Calculations on Zr4N4At3Br [Fmm2] with rVV10 yield a cell volume (Z = 4) of 1205 Å³ and a volume per atom of 25.10 Å³. Calculations on ScCu2Zn intermetallic [Fm-3m] with GGA-PBEsol yield a cell volume of 226.8 Å³ and a number of formula units Z of 4. Calculations on CaLaYZn intermetallic [I4/mmm] with GGA-PBEsol yield a cell volume of 482.4 Å³ and a number of formula units Z of 4. Calculations on Pt3Fe4 intermetallic [I4/mmm] with MACE-MPA-0 (machine-learned potential) yield a cell volume (Z = 2) of 193.5 Å³. Calculations on zinc telluride with GGA-PBEsol yield a cell volume (8 atoms) of 223.5 Å³. With BEEF-vdW, we obtain for TiNi4Ga3 intermetallic [I4/mmm] a cell volume of 203.9 Å³ and a number of formula units Z of 2. Calculations on Ru2AgGa4 intermetallic [I4/mmm] with HSE yield a cell volume (Z = 2) of 218.3 Å³ and a volume per atom of 15.59 Å³. With GGA-PBEsol, we obtain for CsRbBiTlCl6 [F-43m] a cell volume of 1431 Å³ and a number of atoms in the cell of 40. Calculations on orthorhombic zinc germanium nitride with PW91 yield a cell volume (16 atoms) of 187.8 Å³ and a volume per atom of 11.74 Å³. With GGA-PBEsol, we obtain for CaCu5-type LaCo5 [P6/mmm] a cell volume (6 atoms) of 82.49 Å³. Calculations on Ti2Sn3S10 (titanium tin sulfide) [C2/m] with PET-MAD-S 1.6+D3(BJ) (machine-learned potential) yield a cell volume of 646.7 Å³ and a number of atoms in the cell of 30. Calculations on Au8ZnSn2 intermetallic [C2/m] with r²SCAN yield a cell volume of 423.9 Å³ and a number of atoms in the cell of 22. With MACE-MPA-0 (machine-learned potential), we obtain for MgLa2SnO6 (magnesium lanthanum tin oxide) [R-3] a cell volume (hexagonal axes) of 394.3 Å³, a number of formula units Z of 3 and a volume per atom of 13.14 Å³. Calculations on Na2LiY3S6 (sodium lithium yttrium sulfide) [C2/m] with PET-OMAD-S (machine-learned potential) yield a cell volume of 513.6 Å³ and a number of atoms in the cell of 24. Calculations on MoNiAl2 intermetallic [P4/mmm] with SevenNet-l3i5 (machine-learned potential) (remark: doubtful: it relaxed to a cell whose proportions differ from the given one's by over 8%) yield a cell volume (Z = 1) of 55.30 Å³. With HSE06+D3, we obtain for gallium(II) chloride [Pnna] a cell volume (24 atoms) of 652.1 Å³.